CaCdSi (space group P4/nmm) was studied in DFT-r2SCAN, where its formation energy per atom equals -0.37 eV per atom. Within DFT-PBEsol, Na2AcBiSe4 (space group P2/m) is found to have a frequency of the lowest Γ-point optical mode (negative values denote imaginary frequencies) of 42.06 cm⁻¹, a direction-averaged optical dielectric constant of 7.685 and a n$_{∞}$ (orientational average) of 2.772. Within r2SCAN+rVV10, Ta$_{3}$WS$_{8}$ (space group Imm2) is found to have a d ln μ/d ln V of the magnetic moment μ of 0.52 and a bulk modulus of 37.8 GPa. Within r2SCAN + SOC, Ag$_{2}$BiZnF$_{8}$ (space group P2/m) is found to have a magnetocrystalline anisotropy (MCA) of 0.095 meV per magnetic atom and a total spin magnetisation (μ₀M_spin) of 0.07 T.